Computed values

With r2SCAN, we obtain for 193Ir Mössbauer spectroscopy of Fe2Ir3 in R-3m, rhombohedral a site-averaged isomer shift δIS (rel. to Ir metal) of 0.43 mm/s. Calculations on the 193Ir Mössbauer spectrum of Zr6Ir7Al16 in Fm-3m with r2SCAN yield a site-averaged isomer shift δIS (rel. to Ir metal) of 0.67 mm/s. With r2SCAN, we obtain for the 193Ir Mössbauer spectrum of Sc6Ir2In in Immm a site-averaged isomer shift δIS (rel. to Ir metal) of 2.44 mm/s.